Simulation summary

At the DD-RSH-CAM level, a tungsten interstitial in wurtzite GaN (P63mc) (remark: further charges may be stable) shows a transition level above valence band (+5/+4) of 0.66 eV, a transition level below conduction band (+5/+4) of 2.97 eV, a transition level above valence band (+4/+3) of 1.74 eV, a transition level below conduction band (+4/+3) of 1.90 eV, a transition level above valence band (+3/+2) of 1.84 eV and a transition level below conduction band (+3/+2) of 1.79 eV.

At the r2SCAN+rVV10 with HSE06 band edges level, a lithium dopant on a cadmium site in CdCu2GeTeSe3 (Cm) shows a transition level above valence band (0/-1) of 0.04 eV and a transition level below conduction band (0/-1) of 0.76 eV.